DFT results

Q: What does r2SCAN+rVV10 give for Na2TaNbTe4 (space group P-6m2)?
A: The conduction-band density-of-states effective mass is 1.8 m_0, the effective conduction band density of states (300 K) is 6e+19 per cm³, the energy separation to the next conduction band is 0.49 eV, the hole effective mass m<sub>p</sub>* is 0.51 m_0, the density-of-states mass m<sub>d</sub>* for holes is 1.3 m_0 and the effective density of states for holes at T = 300 K is 3.9e+19 per cm³.

Q: What does r2SCAN+U+rVV10 give for CrHCl4 (space group C2/c)?
A: The conduction-band density-of-states effective mass is 21 m_0, the effective conduction band density of states (300 K) is 2.4e+21 per cm³, the energy separation to the next conduction band of the same spin is 0.00 eV, the hole effective mass m<sub>p</sub>* is 7.7 m_0, the hole eff. mass (in-plane) is 5.4 m_0 and the density-of-states mass m<sub>d</sub>* for holes is 12 m_0.

Task: estimate the DFT (r2SCAN) result for BiSm<sub>3</sub>O<sub>7</sub> (space group Cmcm, no. 63).
Answer: conduction-band density-of-states effective mass 0.68 m_0, effective conduction band density of states (300 K) 1.4e+19 per cm³, energy separation to the next conduction band 1.04 eV, hole effective mass m<sub>p</sub>* 1.9 m_0, density-of-states mass m<sub>d</sub>* for holes 2.4 m_0 and effective density of states for holes at T = 300 K 9.3e+19 per cm³

Q: What does r2SCAN+rVV10 give for C<sub>10</sub>H<sub>13</sub>Cl<sub>3</sub>S<sub>2</sub>Se (space group P-1, no. 2)?
A: The conduction-band density-of-states effective mass is 14 m_0, the effective conduction band density of states (300 K) is 1.3e+21 per cm³, the energy separation to the next conduction band is 0.00 eV, the hole effective mass m<sub>p</sub>* is 22 m_0, the density-of-states mass m<sub>d</sub>* for holes is 12 m_0 and the effective density of states for holes at T = 300 K is 1e+21 per cm³.